[r2SCAN+rVV10] GeBiSbTe₄ in P2₁/m: average bond length from Bi to its 6 closest atoms = 3.144 angstrom, average bond length from Sb to its 6 closest atoms = 3.106 angstrom